r2SCAN+rVV10 gives bcc Na(100) on orthorhombic PtGe(001), lattice match 3 a separation work of 1.52 J m-2, a shortest interfacial contact distance of 2.88 Å and a ΔΦ (film relative to the substrate) of -2.09 eV.